Calculated properties

With DD-RSH-CAM, we obtain for a niobium atom occupying a silicon lattice site (Nb$_{Si}$) in monoclinic CdSiAsP (space group Cc, monoclinic) a transition level above valence band (+1/0) of 0.48 eV, a transition level below conduction band (+1/0) of 1.35 eV, a transition level above valence band (0/-1) of 1.29 eV and a transition level below conduction band (0/-1) of 0.55 eV. Calculations on the (1 1 0) surface of tetragonal ordered Cd$_{0.5}$Zn$_{0.5}$GeP$_2$ (space group I$\bar{4}$, tetragonal) (P-terminated, with ZnGe beneath, from the bulk band edges) with DFT-HSE06 yield a surface electron affinity of 3.91 eV. Calculations on VW2NbSi8 (space group P4/mmm) with PET-OMat-S (machine-learned potential) yield an energy of formation of -0.38 eV/atom. With r2SCAN+rVV10 with HSE06 band edges, we obtain for Au(111) on XeIF$_7$(001), fit 2 (remark: this method failed a lab check: a barrier's change between two metals on one substrate) an electron barrier of 0.667 eV and a hole barrier of 4.03 eV.